Simulation summary

Within r²SCAN, tetragonal AgCs2NbO4 [I-4, tetragonal] is found to have an energy above hull of 58 meV/atom, a cohesive energy of 4.77 eV/atom and a density of 5.15 g/cm³.
PbCdGe2Cl8 [P-1] was studied in r²SCAN+rVV10, where its energy above hull equals 57 meV/atom, its cohesive energy equals 3.07 eV/atom, its density equals 3.76 g/cm³ and its formation energy with spin-orbit coupling equals -1.120 eV/atom.
BaPtZnIn2 [P4/nmm] was studied in r²SCAN, where its absorption of a small sphere in water (400 to 700 nm) equals 25 μm²/μm³ and its absorption of a small sphere in water (700 to 1350 nm) equals 5.3 μm²/μm³.
monoclinic Ir3La6Sn [P21/m, monoclinic] was studied in r²SCAN, where its nearest neighbours (La–Ir) equals 2.81 Å and its nearest neighbours (La–Sn) equals 3.31 Å.
tetragonal CrVW2 [P4/mmm, tetragonal] was studied in r²SCAN, where its states at Fermi level with spin-orbit coupling equals 0.46 per eV per atom and its cohesive energy with spin-orbit coupling equals 5.81 eV/atom.
Within GGA-PBEsol, Au6In [P4/mmm] is found to have a phonon-limited resistivity at 300 K of 11.6 μΩ cm.
monoclinic AgBaBiSe3 [P21/m, monoclinic] was studied in HSE, where its computed band gap equals 1.51 eV.
orthorhombic Co2FeGe [Cmcm, orthorhombic] was studied in r²SCAN, where its shear modulus equals 96 GPa and its Young's modulus equals 247 GPa.
Within r²SCAN+rVV10, the (110) surface of HgIn2Se4 [I-4] (remark: may be polar) is found to have a surface energy of 0.59 J/m2.
Within r²SCAN, θ-Al2O3 [C2/m] (at 6 GPa) is found to have a lowest optical phonon at the zone centre (negative if imaginary) of 198.8 cm⁻¹, a mean lattice thermal conductivity at 300 K of 47.44 W/(m K) and a mean lattice thermal conductivity at 300 K with a single isotope of each element of 47.53 W/(m K). Experimentally, Al2O3 (R-3c) at ambient pressure has a thermal conductivity of 29 W/(m K) (density 3800 kg/m3).
NaGaMo2O8 [C2/c] was studied in r²SCAN, where its electron density of states mass equals 3.2 m_e, its effective density of conduction states at 300 K equals 1.4e+20 per cm³, its distance to the next conduction band equals 0.00 eV, its hole mass equals 7.9 m_e, its hole density of states mass equals 7.1 m_e and its effective density of valence states at 300 K equals 4.7e+20 per cm³.
orthorhombic AlF6PdRb [Pnma, orthorhombic] was studied in r²SCAN, where its highest phonon frequency equals 704 cm-1, its highest longitudinal phonon frequency at gamma equals 704 cm-1, its mean phonon frequency equals 281 cm-1, its Debye temperature of the mean phonon frequency equals 540 K, its widest phonon gap equals 8 cm-1 and its zero point energy equals 52.3 meV/atom.
trigonal HfO6RaTe [P-31c, trigonal] was studied in r²SCAN, where its field gradient Vzz (Ra) equals -20.8 ×10²¹ V/m², its field gradient's asymmetry (Ra) equals 0.00, its field gradient Vzz (Hf) equals 15.3 ×10²¹ V/m², its field gradient's asymmetry (Hf) equals 0.00, its quadrupole coupling size (Hf) equals 1250 MHz and its highest NQR line (Hf) equals 268 MHz.
Within r²SCAN+rVV10, monoclinic CoIrTe4 [P2/m, monoclinic] is found to have a plasma frequency of 4.21 eV, a rms Fermi velocity of 5.64 ×10⁵ m/s, a resistivity times mean free path of 16.8 ×10⁻¹⁶ Ω m², a lowest plasma frequency of 3.14 eV, a highest plasma frequency of 4.80 eV and a resistivity times mean free path along best axis of 12.9 ×10⁻¹⁶ Ω m².
Within r²SCAN, the (10-110) facet of rhombohedral S4Sc5Se [R-3m, rhombohedral] is found to have an adsorption energy of whole H2 in r2SCAN of -0.11 eV.
zavaritskite (BiFO) was studied in r²SCAN, where its density equals 9.31 g/cm³, its energy above competing phases equals -23 meV/atom and its cohesive energy equals 3.94 eV/atom. Experiment gives it a density of 9.21 g/cm³ (zavaritskite, calculated from X-ray cell).
monoclinic BaBe2La4O10Sr [P21, monoclinic] was studied in r²SCAN, where its bulk modulus equals 127 GPa.
orthorhombic InLaNi4 [Cmmm, orthorhombic] was studied in r²SCAN, where its unscreened plasma energy of free electrons equals 3.49 eV, its least unscreened plasma energy over polarisations equals 3.36 eV, its lowest plasmon equals 12.87 eV, its plasmonic quality −ε1/ε2 at 633 nm equals 0.43, its sunlight absorbed by an opaque piece equals 36 % and its daylight through a 10 nm film equals 26 %.
Within HSE, monoclinic Cl8Ga2Sr [P2/c, monoclinic] is found to have a computed least direct gap of 5.70 eV and a computed band gap with spin-orbit coupling of 5.69 eV.
Within r²SCAN, La8Ir2In [C2/m] is found to have a nearest neighbours (La–Ir) of 2.90 Å, a nearest neighbours (La–La) of 3.24 Å and a nearest neighbours (La–In) of 3.53 Å.
monoclinic Cs3HO8Se2 [C2/m, monoclinic] was studied in r²SCAN, where its elastic constant (C46) equals -2.8 GPa.
tetragonal In2SSn [I-42d, tetragonal] (uniaxially strained by +1.5% along [110]) was studied in PET-OMat-S (machine-learned potential), where its lowest optical phonon at the zone centre (negative if imaginary) equals 32.99 cm⁻¹.
Within HSE06 + spin-orbit coupling, holes in SrPdSi [P213] is found to have a Seebeck coefficient at 600 K (doping 1e+18 per cm³) of 17 μV/K, a Seebeck coefficient at 600 K (doping 1e+19 per cm³) of 17 μV/K, a Seebeck coefficient at 600 K (doping 1e+20 per cm³) of 17 μV/K and a Seebeck coefficient at 600 K (doping 1e+21 per cm³) of 18 μV/K.
triclinic Co3Cr4O24P6 [P-1, triclinic] was studied in r²SCAN+U and HSE06, where its static dielectric constant equals 7.6.
NaTlIn2Br4 [P2/m] was studied in r²SCAN+rVV10, where its mean Bader basin volume (Na) equals 10.4 Å³, its mean Bader basin volume (Tl) equals 31.3 Å³, its mean Bader basin volume (In) equals 31.6 Å³ and its mean Bader basin volume (Br) equals 40.3 Å³.
cubic CLu3Sn [Pm-3m, cubic] was studied in r²SCAN, where its computed band gap equals 0.00 eV.
rhombohedral Ba2GePt [R3m, rhombohedral] was studied in r²SCAN+rVV10, where its plasma frequency equals 2.37 eV, its rms Fermi velocity equals 3.95 ×10⁵ m/s, its resistivity times mean free path equals 44.7 ×10⁻¹⁶ Ω m², its lowest plasma frequency equals 1.19 eV, its highest plasma frequency equals 2.78 eV and its resistivity times mean free path along best axis equals 34.5 ×10⁻¹⁶ Ω m².
Sr2PtCu2 [Immm] was studied in r²SCAN, where its width of hyperbolic range equals 0.00 eV and its mean interband ε2 from 800 to 2500 nm equals 21.
rhombohedral Au8S16Sc7Ti [R-3m, rhombohedral] was studied in r²SCANh, where its net magnetic moment equals 0.00 μB/atom.
tetragonal CoCsOsP2 [I-4m2, tetragonal] was studied in r²SCAN, where its formation energy equals -0.57 eV/atom.
tetragonal AsGaNi6 [P4/mmm, tetragonal] was studied in r²SCAN, where its shear modulus equals 88.9 GPa, its Young's modulus equals 233 GPa, its Poisson ratio equals 0.31, its density equals 9.31 g/cm³, its hydrostatic bulk modulus equals 208 GPa and its universal anisotropy index equals 0.33.
tetragonal La2OScSn [P4/mmm, tetragonal] was studied in r²SCAN, where its reflectance (450 nm) equals 44 %, its reflectance (550 nm) equals 48 %, its reflectance (633 nm) equals 45 % and its reflectance (650 nm) equals 45 %.